First-principles data

InBiTe2 [R3m]
functional: PET-MAD-S 1.6 (machine-learned potential)
remark: without LO-TO splitting
highest optical phonon frequency at Γ: 118 cm⁻¹

Sr2GeO4 [P2_1/m], at 4 gigapascals
functional: r2SCAN+D3(BJ)-ATM
remark: without LO-TO splitting
highest optical phonon frequency at Γ: 773 cm⁻¹

Sc2TiC2 [C2/c]
functional: MACE-MPA-0 (machine-learned potential)
remark: without LO-TO splitting
highest optical phonon frequency at Γ: 584 cm⁻¹

HfTi2Te6 [P-31m]
functional: r2SCAN+D3(BJ)
remark: without LO-TO splitting
highest optical phonon frequency at Γ: 251 cm⁻¹

Ba2AgAu4As3 [P-4m2], at the lattice parameters of Ba2AgAu4Sb3
functional: r2SCAN
remark: without LO-TO splitting
highest optical phonon frequency at Γ: 135 cm⁻¹

CdRhNiIn [F-43m]
functional: r2SCAN
remark: without LO-TO splitting
highest optical phonon frequency at Γ: 189 cm⁻¹

Ti3MnFe2 [P4/mmm], at 8 gigapascals
functional: r2SCAN
remark: without LO-TO splitting
highest optical phonon frequency at Γ: 393 cm⁻¹

rhombohedral ErOF
functional: MACE-MPA-0+D3(BJ) (machine-learned potential)
remark: without LO-TO splitting
highest optical phonon frequency at Γ: 491 cm⁻¹

Ti6C [P-31m]
functional: PET-OMAD-S (machine-learned potential)
remark: without LO-TO splitting
highest optical phonon frequency at Γ: 615 cm⁻¹

Rh5Zn [P4/mmm], +0.8% biaxial strain in the (001) plane
functional: r2SCAN
remark: without LO-TO splitting
highest optical phonon frequency at Γ: 236 cm⁻¹

Sn3SSe2Te3 [P3m1]
functional: r2SCAN+rVV10
remark: doubtful: it relaxed to a cell whose proportions differ from the given one's by over 8%; without LO-TO splitting
highest optical phonon frequency at Γ: 281 cm⁻¹

SrCa2Zn2Ga2 [R-3m]
functional: PBEsol
remark: without LO-TO splitting
highest optical phonon frequency at Γ: 193 cm⁻¹

Li3Ta4O12 [P1]
functional: r2SCAN
remark: without LO-TO splitting
highest optical phonon frequency at Γ: 933 cm⁻¹

Ba4N2S [Fd-3m]
functional: PET-OMAD-S (machine-learned potential)
remark: without LO-TO splitting
highest optical phonon frequency at Γ: 345 cm⁻¹

CdRhNiTl [F-43m]
functional: HISS
remark: without LO-TO splitting
highest optical phonon frequency at Γ: 179 cm⁻¹

HfW2S6 [P-31m]
functional: r2SCAN+D3(BJ)
remark: without LO-TO splitting
highest optical phonon frequency at Γ: 377 cm⁻¹